At the SevenNet-0 (machine-learned potential) level, Ir5RhSn8 in P1 shows a shear sound speed (polycrystalline) of 1.555 km s⁻¹ and a Debye temperature from elastic constants of 191.2 K.
According to r2SCAN+rVV10 with HSE06 band edges, P_{S} in niobium trisulfide-I in P-1, no. 2 (atomic position 2i: 0.04, 0.13, 0.84) has an emission bandwidth at 300 K for hole capture by a center of charge -1 of 0.25 eV.
At the DFT (PBEsol) level, ordered Cd0.2Hg0.8S0.6Te0.4 in R3m, no. 160 shows a formation energy of -0.2 eV per atom.
At the hybrid DFT (HSE06) level, molybdenum triselenide (MoSe3) in Imma, no. 74 shows a volume of 22 Å³ per atom.
According to DFT (r2SCAN), Ni2PtRhSi2 in P4mm, no. 99 has an avg. Bader vol. (Ni) of 10.6 Å³, an avg. Bader vol. (Rh) of 15.8 Å³, an avg. Bader vol. (Pt) of 18.2 Å³ and an avg. Bader vol. (Si) of 9.4 Å³.
According to DFT (r2SCAN), NiS6Ti3 in R-3, no. 148 has a frequency-pressure slope of the highest phonon mode of 5.0 cm-1/GPa, a mode Grüneisen parameter γ of the highest optical phonon of 0.87, a minimum mode Grüneisen parameter γ_min (ω ≥ 50 cm-1) of 0.83 and an incompressibility of 67 GPa.
In the lab, Mo5Si3 (I4/mcm) shows a = 9.62, c = 4.9 Å (pure, not carbon-stabilised). At the r2SCANh level, T1-pentamolybdenum trisilicide shows a lattice parameter a of 9.623 Å and a unit-cell parameter c of 4.868 Å.
According to MACE-MPA-0 (machine-learned potential), C3HfSi2 in P3m1, no. 156 has a formation energy of 0.0 eV per atom.
According to DFT (r2SCAN), a random alloy of Mo0.5Co1.5B in I4/mcm has a mixing energy of 97.9 meV per atom, an enthalpic interaction parameter of 0.783 eV per shared site, a net spin moment ms of 0.65 Bohr magnetons per atom, a density ρ of 8.49 g/cm³ and a relative volume deviation from Vegard's law of 2.0 %.
According to r2SCAN+rVV10 shifted to the HSE06 gap, C13H12N2O in P-1 has a direct absorption onset at α = 1 μm⁻¹ of 4.19 eV, a calculated absorption threshold measured from the band-gap energy of 0.02 eV, a direct absorption onset at α = 10 μm⁻¹ of 4.28 eV, an α_direct at λ = 589 nm of 0.00 per μm and an ideal PCE at 0.5 μm absorber thickness (direct transitions only) of 0.0 %.
According to DFT (LDA), AuZrPO5 in C2/c has a calculated band gap of 2.2 eV.
At the DFT (PBEsol) level, CuGaLa in P-62m, no. 189 shows a B0 of 76 GPa.
At the DFT (r2SCAN) level, ordered AgGaTe1.5Se0.5(110) surface in C2, no. 5 shows a specific surface energy of 0.3 J m⁻².
At the hybrid DFT (HSE06) level, neutral V_{Se} (site 5 of 5) in ordered Pb2SnSe2.5Te0.5 in P3m1, no. 156 (36 atoms per supercell, pure elements as reference) (remark: doubtful: it includes the strain energy of another functional's geometry) shows an E_f of 2.4 eV.
According to DFT (r2SCAN), GaV2Zn2 in Cmcm, no. 63 has a D(EF) of 0.38 per eV per atom.
According to r2SCAN + SOC, electrons in Ba2ZnO3 in C2/c has a S at carrier concentration 1e+18 cm⁻³ and T = 600 K of -472 μV K⁻¹, a S at carrier concentration 1e+19 cm⁻³ and T = 600 K of -277 μV K⁻¹ and a S at carrier concentration 1e+20 cm⁻³ and T = 600 K of -110 μV K⁻¹.
According to hybrid DFT (HSE06), chalcopyrite LiInTe2 in I-42d has an electronic dielectric constant of 6.25, a real part of the refractive index of 2.50, a birefringence Δn of 0.076, a below-bandgap Fresnel reflectance of 0.184 and an electronic polarizability αe of 19.8 Å³ per formula unit.
At the hybrid DFT (HSE06) level, Li5NaO6 in R32, no. 155 shows a calculated band gap of 4.1 eV.
According to DFT (r2SCAN), BiMg2 in I4/mmm, no. 139 has an avg. Bader vol. (Mg) of 10.2 Å³ and an avg. Bader vol. (Bi) of 54.8 Å³.
According to HSE06 + SOC, free holes in natroxalate (disodium oxalate) has a S at carrier concentration 1e+18 cm⁻³ and T = 600 K of 846 μV K⁻¹, a S at carrier concentration 1e+19 cm⁻³ and T = 600 K of 647 μV K⁻¹, a S at carrier concentration 1e+20 cm⁻³ and T = 600 K of 448 μV K⁻¹ and a S at carrier concentration 1e+21 cm⁻³ and T = 600 K of 248 μV K⁻¹.
According to DFT (r2SCAN), InRh2Y5 in I4/mcm, no. 140 has a D(EF) of 0.84 per eV per atom.
According to DFT (r2SCAN), Ba2LaTaSe6 in R-3 has a lowest ω_opt(Γ) (< 0 if imaginary) of 33.89 1/cm.
According to DFT (r2SCAN), calcium metatantalate (CaTa2O6) in C2/m, no. 12 has an effective mass of electrons along the crystallographic b axis of 0.61 mₑ, a me* (10° from a*) of 2.0 mₑ and a me* at 10° from c of 6.2 mₑ.
According to r2SCAN+rVV10 with HSE06 band edges, As4SnSr3 in Pnma, no. 62 has an n-type Fermi-level limit below the conduction band edge of 0.13 eV.